LaAsO4 (space group #141) was studied in MACE-MPA-0 (machine-learned potential), where its elastic constant C44 equals 39.57 GPa, its Poisson's ratio (Hill average) equals 0.354, its longitudinal speed of sound in a polycrystal equals 5.619 km/s, its transverse speed of sound in a polycrystal equals 2.671 km/s and its elastic Debye temperature equals 359.5 K.
cesium rubidium calcium phosphide (CsRbCa2P2) (space group #99) was studied in PET-OMat-S (machine-learned potential), where its elastic constant C44 equals 5.94 GPa, its Poisson's ratio (Hill average) equals 0.290, its longitudinal speed of sound in a polycrystal equals 3.547 km/s, its transverse speed of sound in a polycrystal equals 1.928 km/s and its elastic Debye temperature equals 196.7 K.
HfZrTi2V2Ru2 (space group P-4m2) (on the lattice of HfZrTi2Mn2Ru2) was studied in SevenNet-l3i5 (machine-learned potential), where its elastic constant C44 equals 10.18 GPa, its Poisson's ratio (Hill average) equals 0.459, its longitudinal speed of sound in a polycrystal equals 4.898 km/s, its transverse speed of sound in a polycrystal equals 1.356 km/s and its elastic Debye temperature equals 184.6 K.
Within r2SCAN, In4AsSb3 (space group #115) is found to have an elastic constant C44 of 29.84 GPa, a Poisson's ratio (Hill average) of 0.288, a Vickers hardness (empirical estimate) of 3.463 GPa, a longitudinal speed of sound in a polycrystal of 3.716 km/s, a transverse speed of sound in a polycrystal of 2.029 km/s and an elastic Debye temperature of 209.0 K.